Calculated properties

[PET-OMat-S (machine-learned potential)] intermetallic InCuNiSn (F-43m, no. 216): unit cell volume = 287.0 Å³, number of atoms in the cell = 16
[DFT (PBEsol)] cobalt tin silicide CoSnSi (P2_1/m, no. 11): conventional cell volume = 92.89 Å³, number of formula units Z = 2, volume per atom = 15.48 Å³
[r2SCAN meta-GGA] Tm4RhIn (F-43m): unit cell volume (96 atoms) = 2402 Å³
[r2SCAN meta-GGA] Ba2Co2RhAuB4 (C222): volume of the conventional unit cell = 330.0 Å³, number of formula units Z = 2
[r2SCAN meta-GGA] CdFeMo2O8 (I-4): volume of the conventional unit cell = 280.1 Å³, number of atoms in the cell = 24, volume per atom = 11.67 Å³
[PET-OMat-S+D3(BJ) (machine-learned potential)] tetragonal BiOI (P4/nmm, no. 129): unit-cell volume = 144.8 Å³, number of atoms in the cell = 6
[N12] Hf4Fe4Ir2Rh2Al3In (Fmm2, no. 42): unit cell volume (64 atoms) = 927.8 Å³, volume per atom = 14.50 Å³
[DFT-LDA] scandium indium tin carbide Sc6InSnC2 (Fm-3m, no. 225): unit cell volume = 702.5 Å³, number of atoms in the cell = 40, volume per atom = 17.56 Å³
[MS-PBEl] strontium copper bismuth fluoride SrCuBiF (P4/nmm, no. 129): unit-cell volume = 176.9 Å³, number of atoms in the cell = 8, volume per atom = 22.11 Å³
[r2SCAN meta-GGA] potassium molybdenum oxide K2Mo2O7 (P-1, no. 2): conventional cell volume (22 atoms) = 351.8 Å³
[SevenNet-0 (machine-learned potential)] Sr3OS2 (P-3m1): unit cell volume (Z = 1) = 145.5 Å³
[DFT (PBEsol)] chromium cobalt copper nitride CrCo2CuN (P4/mmm, no. 123): unit-cell volume = 51.05 Å³, number of formula units Z = 1
[DFT (PBEsol)] Mg4CuAl (I422): conventional cell volume (12 atoms) = 230.5 Å³
[WC] gallium arsenide GaAs (P4_2/mnm, no. 136): volume of the conventional unit cell = 194.6 Å³, number of atoms in the cell = 8
[DFT (PBEsol)] Cd2Zn3S4Se (R3m, no. 160): unit cell volume (hexagonal axes, 30 atoms) = 660.5 Å³
[r2SCAN meta-GGA] gallium tantalum oxide Ga2TaO5 (P1, no. 1): unit cell volume = 752.6 Å³, number of atoms in the cell = 64